Computed values

According to MACE-MPA-0+D3(BJ) (machine-learned potential), a neutral Ca vacancy (site 2 of 2) in Ca4MgS5 (Immm) (30-atom cell, from the pure elements) has an energy of formation of 6.77 eV.
According to HSE, a neutral Co-site vacancy (15-fold site) in Co<sub>5</sub>Si<sub>3</sub> (P6<sub>3</sub>/mcm, No. 193) (supercell of 32 atoms, under cobalt-rich conditions) (remark: doubtful: it includes the strain energy of another functional's geometry) has an energy of formation of -0.37 eV.
At the r2SCAN+rVV10 level, a neutral O-site vacancy in α-Bi<sub>2</sub>O<sub>2</sub>(SeO<sub>3</sub>) (8d (0.3, 0.16, 0.75), O-rich chemical potentials) shows an energy of formation of 2.62 eV.
According to r²SCAN, a neutral C-on-Si antisite defect (site 11 of 11) in Ge<sub>4</sub>Si<sub>11</sub>C (Cm, No. 8) (32-atom supercell, elemental reference states) (remark: doubtful: it includes the strain energy of another functional's geometry) has an energy of formation of 1.17 eV.
At the SevenNet-0 (machine-learned potential) level, a neutral Pd-on-Y antisite in Y2PdAg (P4/mmm) (32-atom cell, from the pure elements) shows an energy of formation of -0.09 eV.
At the r²SCAN level, a neutral La vacancy in LaRu4B4 (P42/n) (La-rich) shows an energy of formation of 5.40 eV.
At the r²SCAN level, a neutral Cu vacancy in Cu6InO8 (Fm-3m) (Cu-rich) shows an energy of formation of 2.62 eV.
At the LDA level, a neutral Ga-on-Tl antisite defect in LiTl<sub>2</sub>GaF<sub>6</sub> (P-3m1, No. 164) (30-atom supercell, elemental reference states) (remark: doubtful: it includes the strain energy of another functional's geometry) shows an energy of formation of 0.48 eV.